When InGeTe [C2/m, No. 12] is calculated with r2SCAN+D3(BJ), the unit cell volume (Z = 4) is 374.3 Å³ and the volume per atom is 31.19 Å³.
We ran r²SCAN on LaLu(BO3)2 [Pmc21, No. 26] and found that its unit cell volume (Z = 2) is 233.6 Å³.